First-principles data

Crystal; Symmetry; System; Method; Workfunction [eV]; observed
Ba2Rh5B4; Fmmm; (010) surface; DFT-r2SCAN; 2.1; -
(001) ThCr2Si2-type BaNi2As2 surface; -; non-spin-polarized; DFT-r2SCAN; 1.2; -
ScPt2Si; Cmcm; (110) surface; DFT-r2SCAN; 3.1; -
(010) Ga3Al2AsSb4 surface; No. 8; film thickness 6.4 Å; DFT-PBEsol; 4.9; -
FeOCl; No. 59; sheet, 2-layer stack; rev-vdW-DF2; 6.6; -
YZrBi; P4/nmm; (001) surface; DFT-PBE; 2.5; -
(001) PrNiGe surface; No. 129; non-spin-polarized; DFT-r2SCAN; 2.2; -
(010) Ta3BS surface; No. 63; -; r²SCAN+rVV10; 3.9; -
HfTiGeSi3; -; (100) film, about 9 Å thick (on the ordered crystal's own axes), with Pt for the outermost Ge; DFT-PBEsol; 4.2; -
CsHf3Bi2Sb3; P63/mmc; (0001) surface; r²SCAN+rVV10; 3.1; -
(101) Hf2Al surface; No. 140; -; DFT-r2SCAN; 3.8; -
LaIrSi2; Cmcm; (100) surface; DFT-r2SCAN; 3.9; -
(0001) hexagonal Ti3Sn surface; -; film thickness 4.7 Å; DFT-PBEsol; 4.3; -
gamma-VH2; Fm-3m; (111) surface; r²SCAN+rVV10; 4.5; -
TaSnTe4; -; sheet; DFT-PBE; 5.1; -
(11-20) AgAl3 surface; No. 187; film thickness 4.3 Å; DFT-r2SCAN; 4.5; -
Pt3O4; Pm-3n; (100) surface; r²SCAN+rVV10; 6.2; -
PtTe; -; (10-10) film, about 7 Å thick; DFT (LDA); 4.8; -
(110) W3Tc surface; No. 223; -; DFT-r2SCAN; 4.2; -
(110) Fe3NiB2 surface; No. 42; film thickness 5.4 Å; DFT-PBEsol; 4.5; -
(110) CsCl-type ScPt surface; -; -; DFT-PBE; 3.6; -
β-ZrSi; Cmcm; (111) surface; r²SCAN+rVV10; 4.2; -
(010) AlBNP surface; No. 8; film thickness 4.6 Å; DFT-r2SCAN; 4.4; -
fcc Ir; Fm-3m; (001) surface, 5.8 Å film; DFT (LDA); 5.5; work function = 5.67 eV (fcc, single crystal, (001) face)